First-principles data

formula & space group & method & result \\
\hline
CuYO2 & C2/m, monoclinic & SevenNet-0+D3(BJ) (machine-learned potential) & cell volume (Z = 2) 123.2 Å³ \\
SnGeO3 & Cmcm, orthorhombic & GGA-PBEsol & unit cell volume 251.6 Å³; number of atoms in the cell 20 \\